KSc5Se8 (C2/m, #12)
functional: r²SCAN+rVV10 shifted to the HSE06 gap
long-wavelength refractive index: 2.66
ε∞: 7.06
n at 589 nm: 3.02
zero-frequency electronic birefringence Δn(0): 0.123
optical anisotropy Δn (589 nm): 0.216
direct optical absorption onset E_onset at 1 μm⁻¹: 2.29 eV

chalcopyrite CdSnAs2 (I-42d)
functional: r²SCAN+rVV10
per-atom electron population of the occupied Cd(4d) states: 10
centroid of the occupied Cd 4d PDOS (EF = 0): -8.59 eV
per-atom electron population of the occupied Sn(5s) states: 1.3
centroid of the occupied Sn 5s PDOS (EF = 0): -8.15 eV
per-atom electron population of the occupied Sn(5p) states: 2.2
per-atom electron population of the occupied As(4s) states: 1.7

SrY2F8 (C2/m, #12)
functional: DFT (r2SCAN)
shear modulus: 40 GPa
E: 103 GPa

HfRuSn (Pnma, #62)
functional: DFT (r2SCAN)
atomic volume: 19.1 Å³ per atom

BaPtSb (P-6m2, #187)
functional: r²SCAN, with independent particles
extinction coefficient κ of the film at a wavelength of 365 nm: 1.11
n_film(365 nm): 2.46

Tl2O3 (R-3, #148)
functional: DFT (r2SCAN)
crystal density: 10.11 g/cc
signed distance to the hull of all other phases (positive above): 35 meV atom⁻¹
cohesive energy per atom: 3.26 eV/atom
observed: Tl2O3 (Ia-3): cohesive energy = 3.12 eV per atom (heats of formation); Tl2O3 (avicennite, bixbyite type, Ia-3): density = 10.353 g/cm³ (from X-ray cell)

Y(SeO4)F (C2/m, #12)
functional: DFT (r2SCAN)
∂Eg/∂p: 69.2 meV/GPa
computed hydrostatic deformation potential of the gap (dE_g/dlnV): -5.12 eV
computed rate of change of the minimum vertical gap with the natural logarithm of volume: -5.82 eV
bulk modulus: 74.0 GPa

InAlGa2P3Sb (Pm, #6)
functional: hybrid DFT (HSE06)
computed VBM–CBM gap: 0.99 eV

Rb2CuBrCl2I (Amm2, #38)
functional: DFT (PBEsol)
remark: not the ground state
atomic volume: 34.8 Å³ per atom

BaHfGe2O7 (C2, #5)
functional: DFT (r2SCAN)
remark: signs depend on the cell's orientation
piezoelectric modulus e14: -0.01 C/m²
piezoelectric modulus e16: 0.50 C/m²
piezoelectric modulus e21: -0.19 C/m²
piezoelectric modulus e22: -0.42 C/m²
piezoelectric modulus e23: -0.35 C/m²
piezoelectric modulus e25: 0.02 C/m²

HfRhGa (P-62m, #189)
functional: DFT (r2SCAN)
unscreened Drude plasma frequency ħω_p: 2.63 eV
lowest unscreened intraband plasma energy over electric-field directions: 2.26 eV
solar absorptance at zero transmittance: 50 %
luminous transmittance of a 10 nm thick film: 20 %
mean imaginary part of the interband dielectric function from 800 to 2500 nm: 26

HfZr2CoNi2Al3 (Amm2, #38)
functional: PBEsol+DMFT
largest long-lived d-shell local moment in the paramagnetic state: 0.136 μB
maximum equal-time d-shell moment: 1.358 μB
quasiparticle mass enhancement: 1.124

InPS4 (I-4, #82), antisite S on the In sublattice
functional: hybrid DFT (HSE06)
E(+2/+3) - E_VBM: 0.08 eV
E_CBM - E(+2/+3): 3.42 eV
E(+1/+2) - E_VBM: 0.30 eV
E_CBM - E(+1/+2): 3.20 eV
E(0/+1) - E_VBM: 0.95 eV
donor ionization energy (0/+1): 2.55 eV

Mo3RuCo2Si3 (P3m1, #156), substitutional Ga on the Si site (next to 3 Co, 3 Mo, 1 Ru and 3 Si), substituted fraction x = 1/12
functional: hybrid DFT (HSE06)
remark: doubtful: the cells may differ in a second way, such as a distortion that only some of them made, so their differences needn't come from the stated change
energy of substitution: 0.58 eV

Ba3Ga4O9 (P-1)
functional: derived from HSE06 and from an estimate of the branch point (r²SCAN)
shifted charge neutrality level (CNL) relative to the CBM: -1.435 eV

RbNa2Ag3As2 (R-3m, #166)
functional: r²SCAN+rVV10
magnitude of e²qQ/h at the As site: 27.3 MHz
highest pure quadrupole resonance frequency of arsenic: 13.6 MHz

C12H12Cl4N2O2Pu (P-1)
functional: r²SCAN+rVV10
valence band effective density of states Nv at 300 K: 8.1e+20 per cm³
E(VB) − E(VB−1) in the spin channel of the valence-band maximum: 0.09 eV
absolute energy difference between the majority- and minority-spin VBMs: 0.14 eV

Zr5Ru (P4/mmm, #123)
functional: DFT (r2SCAN)
per-atom electron population of the occupied Zr(4d) states: 3.1
centroid of the occupied Zr 4d PDOS (EF = 0): -1.53 eV
per-atom electron population of the occupied Ru(4d) states: 7.4
centroid of the occupied Ru 4d PDOS (EF = 0): -2.61 eV

Sc3Cu2Al (P4/mmm, #123), pair of Al_Cu and Cu_Al antisite defects, charge: 0
functional: DFT (r2SCAN)
total energy change on exchanging the positions of two nearby atoms: 0.19 eV

In6TeSe2S3 (P3m1, #156)
functional: r²SCAN+D4
enthalpy of formation: -0.65 eV/atom

Ti3Po2O10 (Pbcn, #60)
functional: hybrid DFT (HSE06)
atomic volume: 11.8 Å³ per atom

Ag3Bi3SnSe8 (R-3m, #166)
functional: r²SCAN+rVV10
colour parameter L*: 79
a* (CIELAB colour): -1
color parameter b*: -5
C* (CIELAB color): 5

PdSnSb2 (Cmmm)
functional: mBEEF
atomic volume: 24.0 Å³ per atom

ZrW7 (Im-3m)
functional: DFT (r2SCAN)
crystal density: 17.44 g/cc
signed distance to the hull of all other phases (positive above): 99 meV atom⁻¹
cohesive energy per atom: 7.63 eV/atom
density of states at the Fermi energy: 0.36 per eV per atom

Ba3Mn3N5 (P-1)
functional: DFT (r2SCAN)
mean-field estimate of the ordering temperature: 771 K
ΘCW: -898 K
spin-wave bandwidth: 252 meV
max. magnon speed: 62 km/s

Li2Mg6HfW3O18 (P3, #143)
functional: r²SCAN+U
atomic volume: 10.6 Å³ per atom

Bi2PtO6 (P-31c, #163)
functional: r²SCAN+rVV10
crystal density: 9.50 g/cc
signed distance to the hull of all other phases (positive above): 52 meV atom⁻¹
cohesive energy per atom: 4.15 eV/atom

Ba24Sr11InO36 (Pm)
functional: DFT (r2SCAN)
crystal density: 5.73 g/cc
signed distance to the hull of all other phases (positive above): 40 meV atom⁻¹
cohesive energy per atom: 5.16 eV/atom

Ti2VMn5B2 (P4/mbm, #127)
functional: DFT (r2SCAN)
ρλ figure of merit along the worst transport axis: 40.2 ×10⁻¹⁶ Ω m²
current spin polarisation P: -6 %

Bi1.933B0.067Te3 (R-3m), random alloy
functional: hybrid DFT (HSE06)
remark: The cell didn't keep the structure that is given, since its atoms moved up to 1.2 Å from their sites, so its values are those of a distorted form
energy gap Eg from the VBM to the CB valley at k ≈ (0.13, 0, 1.33): 1.33 eV
energy gap Eg from the VBM to the CB valley at k ≈ (0, 0.09, 0.27): 1.49 eV

Ba2WS5 (I4mm, #107), p-type conduction
functional: r²SCAN + spin-orbit coupling
remark: The undoped crystal's own electrons and holes change the coefficient by 10 μV/K or more up to 10¹⁸ per cm³ at 600 K and up to 10¹⁹ at 900 K, and the second set's often at heavier doping and lower temperature too. Those values hang on the gap, and on giving electrons and holes the same relaxation time. r2SCAN usually makes a gap too narrow. HSE06 gives these bands a gap of 1.20 eV
Seebeck coefficient (1e+18 cm⁻³ doping, 900 K): 108 uV/K
Seebeck coefficient (1e+19 cm⁻³ doping, 900 K): 411 uV/K
Seebeck coefficient (1e+20 cm⁻³ doping, 900 K): 284 uV/K
Seebeck coefficient (1e+21 cm⁻³ doping, 900 K): 132 uV/K

CsNaMg2As2 (P4mm, #99)
functional: PET-OMat-S (machine-learned potential)
lowest zone-center optical phonon frequency (negative if imaginary): 53.15 1/cm
lattice thermal conductivity (κxx + κyy + κzz)/3 at 300 K: 1.210 W/(m K)
κL (⊥ c, 300 K): 1.591 W/(m K)
κph ∥ c at 300 K: 0.447 W/(m K)
average lattice thermal conductivity of the isotopically pure crystal at 300 K: 1.222 W/(m K)